We ran r²SCAN+rVV10 on silicon disulfide (010) with a sodium chloride (100) overlayer and found that its ideal work of separation (W_sep) is 0.239 J m-2, its shortest nearest-neighbor distance across the interface is 2.98 angstrom and its interface dipole potential is 0.117 eV.
We ran r²SCAN+U on CoK2Cl2F4 (C2/m) and found that its T_N is 1.3 K, its magnetic ordering temperature in the mean-field approximation is 2.0 K, its Weiss constant θ is -2.3 K, its magnon bandwidth is 1.1 meV, its maximum spin-wave velocity is 1.2 km/s and its lowest magnon velocity is 0.27 km/s.
We ran PET-OMat-S (machine-learned potential) on In2Ti3Mg3 (Amm2) and found that its lowest ω_opt(Γ) (< 0 if imaginary) is 88.85 cm-1.
When Mg6GaSi (Amm2) is calculated with DFT (r2SCAN), the color coordinate L* is 88, the CIELAB a* is -1, the CIELAB b* is -4 and the chroma C* is 4.
We ran r²SCAN+U on double perovskite OsCuSr2O6 and found that its principal EFG component V_zz at the Sr site is -3.44 ×10²¹ V/m², its η of the EFG at Sr is 0.00, its Sr NQCC (absolute value) is 25.4 MHz, its highest Sr NQR frequency is 4.23 MHz, its principal EFG component V_zz at the Cu site is -17.3 ×10²¹ V/m² and its η of the EFG at Cu is 0.00.
When MgPoO3 (Pnma) is calculated with DFT (r2SCAN), the principal EFG component V_zz at the Mg site is -0.77 ×10²¹ V/m², the η of the EFG at Mg is 0.85, the Mg NQCC (absolute value) is 3.73 MHz, the highest Mg NQR frequency is 1.01 MHz, the principal EFG component V_zz at the Po site is -31.6 ×10²¹ V/m² and the η of the EFG at Po is 0.79.
When Co4EuCeSi4 (P4/mmm) is calculated with DFT (r2SCAN), the imaginary dielectric function ε_2 (interband only) at 0.5 eV is 74, the imaginary dielectric function ε_2 (interband only) at 0.75 eV is 44, the imaginary dielectric function ε_2 (interband only) at 1 eV is 32, the imaginary dielectric function ε_2 (interband only) at 1.25 eV is 18, the imaginary dielectric function ε_2 (interband only) at 1.5 eV is 16 and the imaginary dielectric function ε_2 (interband only) at 2 eV is 14.
When hole carriers in ZnCaBaTe3 (Cmcm) is calculated with r²SCAN with spin–orbit coupling, the maximum S²σ/τ at 300 K is 4.9 ×10¹⁰ W/(m K² s), the maximum S²σ/τ at 600 K is 14 ×10¹⁰ W/(m K² s) and the maximum S²σ/τ at 900 K is 24 ×10¹⁰ W/(m K² s).